Calculated properties

Task: estimate the r²SCAN result for Li$_{2}$CuSi in F$\bar{4}$3m.
Answer: unit cell volume 195.5 Å³ and number of atoms in the cell 16